Task: estimate the r²SCAN+rVV10 result for monoclinic C₄H₃N₂O₃PZn in P2₁/c.
Answer: electron density of states mass 19 m_e, effective density of conduction states at 300 K 2e+21 per cm³, distance to the next conduction band 0.00 eV, hole mass 3.2 m_e, hole density of states mass 7.2 m_e and effective density of valence states at 300 K 4.8e+20 per cm³